Calculated properties

Within DFT (r2SCAN), TaTiSi₃C₅ (Cm, no. 8) is found to have a shortest bond length from Ta to its first coordination sphere of 2.061 Å and a maximum distance from Ta to its first-shell neighbors of 2.071 Å.